rev-vdW-DF2 run on trigonal ZnSnN2 [P3m1] finished: unit cell volume (Z = 1) = 55.37 Å³
HISS run on monoclinic Cd3Zn2Se4Te [Cm] finished: cell volume = 543.2 Å³, number of formula units Z = 2, volume per atom = 27.16 Å³
DFT (r2SCAN) run on Ti5O8 [C2/m] finished: unit cell volume = 274.3 Å³, number of atoms in the cell = 26
DFT-PBE run on cubic TaIrSi [F-43m] finished: volume of the conventional unit cell = 210.5 Å³, number of formula units Z = 4, volume per atom = 17.54 Å³
DFT (r2SCAN) run on triclinic VMoCoAgZnSi [P1] finished: unit cell volume (78 atoms) = 1044 Å³, volume per atom = 13.39 Å³
DFT (r2SCAN) run on cubic TiCu2Al [Fm-3m] finished: volume of the unit cell (16 atoms) = 213.9 Å³
RPBE run on Pd2HfIn [Fm-3m] finished: unit-cell volume (16 atoms) = 294.7 Å³, volume per atom = 18.42 Å³
r2SCAN+rVV10 run on orthorhombic ZnSnAsP [I212121] finished: unit-cell volume (Z = 4) = 377.9 Å³
hybrid DFT (HSE06) run on monoclinic Ta2NbOs3Rh6 [C2/m] finished: unit cell volume = 345.3 Å³, number of atoms in the cell = 24, volume per atom = 14.39 Å³
r2SCAN+rVV10 run on trigonal Y2CuTe3Cl [P3m1] finished: cell volume (7 atoms) = 204.8 Å³
DFT-PBEsol run on P2Se5 [Fdd2] finished: volume of the conventional unit cell = 1694 Å³, number of formula units Z = 8
r2SCAN+D4 run on rhombohedral Bi3Se4 [R-3m] finished: conventional cell volume (hexagonal axes) = 616.6 Å³, number of atoms in the cell = 21, volume per atom = 29.36 Å³
DFT-PBE run on β-TaRu finished: unit-cell volume = 31.96 Å³, number of atoms in the cell = 2
DFT (r2SCAN) run on hexagonal Sc3FeAl3Si2 [P-62m] finished: volume of the conventional unit cell = 149.8 Å³, number of formula units Z = 1, volume per atom = 16.64 Å³
r2SCAN+rVV10 run on cubic MnNi4Ge [F-43m] finished: conventional cell volume (Z = 4) = 285.8 Å³, volume per atom = 11.91 Å³
MS-PBEl run on trigonal Ta2Nb2VN5 [P3m1] finished: conventional cell volume = 104.1 Å³, number of formula units Z = 1